Calculated properties

DFT (r2SCAN) predicts that Ga2AsS4 (P4/nnc) (remark: has imaginary modes) has a minimum phonon frequency (negative if imaginary) of -32 cm-1 and a frequency of the highest phonon mode of 407 cm-1. DFT (r2SCAN) predicts that Sr2YTaO6 (I4/m) (remark: has imaginary modes) has a minimum phonon frequency (negative if imaginary) of -93 cm-1 and a frequency of the highest phonon mode of 824 cm-1. r2SCAN+rVV10 gives Ge5Te4S (Imm2) (remark: has imaginary modes) a minimum phonon frequency (negative if imaginary) of -69 cm-1, a frequency of the highest phonon mode of 244 cm-1 and an ωLO,max at Γ of 229 cm-1. r2SCAN+rVV10 gives α-K2ZnBr4 (remark: has imaginary modes) a minimum phonon frequency (negative if imaginary) of -23 cm-1, a frequency of the highest phonon mode of 243 cm-1 and an ωLO,max at Γ of 243 cm-1. r2SCAN+U predicts that BaV4O8 (C2/m) (remark: has imaginary modes) has a minimum phonon frequency (negative if imaginary) of -213 cm-1, a frequency of the highest phonon mode of 688 cm-1 and an ωLO,max at Γ of 685 cm-1. r2SCAN+rVV10 gives AgTiF6 (C2/m) (remark: has imaginary modes) a minimum phonon frequency (negative if imaginary) of -48 cm-1, a frequency of the highest phonon mode of 725 cm-1 and an ωLO,max at Γ of 725 cm-1. r2SCAN+rVV10 gives Ge3As2Se6 (R-3m) (remark: has imaginary modes) a minimum phonon frequency (negative if imaginary) of -83 cm-1 and a frequency of the highest phonon mode of 231 cm-1. DFT (r2SCAN) gives Mg2GeO4 (Fddd) (remark: has imaginary modes) a minimum phonon frequency (negative if imaginary) of -52 cm-1, a frequency of the highest phonon mode of 842 cm-1 and an ωLO,max at Γ of 834 cm-1. DFT (r2SCAN) predicts that CuMg7O8 (P4/mmm) (remark: has imaginary modes) has a minimum phonon frequency (negative if imaginary) of -520 cm-1. DFT (r2SCAN) predicts that AgBi2TaO6 (P21/c) (remark: has imaginary modes) has a minimum phonon frequency (negative if imaginary) of -25 cm-1 and a frequency of the highest phonon mode of 812 cm-1. r2SCAN+rVV10 predicts that Hg2TeO3 (Pma2) (remark: has imaginary modes) has a minimum phonon frequency (negative if imaginary) of -123 cm-1, a frequency of the highest phonon mode of 737 cm-1 and an ωLO,max at Γ of 735 cm-1. DFT (r2SCAN) gives ordered Sr0.5Ca0.5SO4 (P-3m1) (remark: has imaginary modes) a minimum phonon frequency (negative if imaginary) of -52 cm-1, a frequency of the highest phonon mode of 1226 cm-1 and an ωLO,max at Γ of 1226 cm-1.